| Crystal | Space group | Functional | Remark | Result |
|---|---|---|---|---|
| Ca3Ni7B2 | P63/mmc, No. 194 | r2SCAN | - | unit cell volume (Z = 2) 316.8 Å³ |
| DyCuZnAl2 | I4mm, No. 107 | PBEsol | - | unit cell volume (Z = 2) 172.5 Å³ |
| CuInSe2 (copper indium selenide) | Fdd2, No. 43 | PBEsol | - | unit cell volume (32 atoms) 797.2 Å³ |
| Ba3VO5 | I4/mcm | r2SCAN+U | - | unit cell volume 628.2 Å³; number of formula units Z 4 |
| Nb3Mo2Ru | P4/mmm, No. 123 | r2SCAN | - | unit cell volume 98.40 Å³; number of formula units Z 1 |
| Ru2Ga2Ge | P-3m1, No. 164 | MACE-MPA-0 (machine-learned potential) | - | unit cell volume (5 atoms) 80.50 Å³ |
| KLiCdSe2 | P3m1, No. 156 | TM | doubtful: the cell isn't fully relaxed | unit cell volume (Z = 1) 128.0 Å³ |
| Cs2CaI4 | I4/mmm, No. 139 | r2SCAN | - | unit cell volume 725.1 Å³; number of atoms in the cell 14 |
| PdSi (palladium monosilicide) | Pmmn, No. 59 | PBEsol | - | unit cell volume (Z = 2) 55.86 Å³; volume per atom 13.97 Å³ |
| Al2PAs | I-42d, No. 122 | MACE-MPA-0 (machine-learned potential) | - | unit cell volume 351.3 Å³; number of atoms in the cell 16; volume per atom 21.95 Å³ |
| ZrTi2Co | Cmcm, No. 63 | r2SCAN | - | unit cell volume 268.2 Å³; number of formula units Z 4; volume per atom 16.76 Å³ |
| VGe2I6 | C2/m, No. 12 | LDA | - | unit cell volume 583.9 Å³; number of atoms in the cell 18 |
| Mg3Ru2In5 | Cmcm | r2SCAN | - | unit cell volume (Z = 8) 1749 Å³ |
| KCoO2 | P4/nmm, No. 129 | r2SCAN | not the ground state | unit cell volume (8 atoms) 114.7 Å³; volume per atom 14.34 Å³ |
| SrMg2Nb2O8 | R3m | PBEsol | - | unit cell volume (hexagonal axes) 535.3 Å³; number of formula units Z 3 |
| TaCo2B2 | C2/m, No. 12 | r2SCAN | - | unit cell volume (20 atoms) 199.8 Å³; volume per atom 9.990 Å³ |
| YBi6Sb4As3 | R3, No. 146 | r2SCAN+rVV10 | - | unit cell volume (hexagonal axes, Z = 3) 1272 Å³; volume per atom 30.28 Å³ |
| AgSnGeS4 | Imma, No. 74 | r2SCAN | - | unit cell volume (28 atoms) 607.0 Å³; volume per atom 21.68 Å³ |
| Rb2CsTcO4 | I-4, No. 82 | r2SCAN+D3(BJ) | - | unit cell volume 349.7 Å³; number of atoms in the cell 16 |
| Y2NiAl | P4/mmm, No. 123 | PBEsol | - | unit cell volume (4 atoms) 82.66 Å³; volume per atom 20.67 Å³ |
| Pd4GeSi | C2/m, No. 12 | PBE | - | unit cell volume (24 atoms) 364.3 Å³ |
| RuIn3 | P42/mnm, No. 136 | r2SCAN | - | unit cell volume 361.1 Å³; number of formula units Z 4 |
| WMo2IrO8 | P2/m, No. 10 | r2SCAN | - | unit cell volume (12 atoms) 133.2 Å³ |
| B2Al4N5P | P3m1, No. 156 | BEEF-vdW | - | unit cell volume 127.5 Å³; number of atoms in the cell 12 |